| formula | symmetry | system | theory | remark | S-wave velocity of the polycrystalline material [km/s] | Debye temperature derived from elastic moduli [K] | experiment |
|---|---|---|---|---|---|---|---|
| Sc$_{3}$AlIr$_{4}$ | Im$\bar{3}$m, No. 229 | - | PET-OMAD-S (machine-learned potential) | - | 2.592 | 346.2 | - |
| MoSiGe | P3$_{2}$12, No. 153 | - | MACE-MPA-0 (machine-learned potential) | - | 4.073 | 553.4 | - |
| NbB$_{2}$ | P6$_{3}$/mmc, No. 194 | using the WB$_{2}$ cell parameters | PBEsol | doubtful | 6.077 | 959.9 | unstrained NbB2 (P6/mmm): Debye temperature 720 K (300 K) |
| Li$_{2}$GaRhO$_{4}$ | P2/m, No. 10 | - | HSE06 | - | 3.553 | 565.2 | - |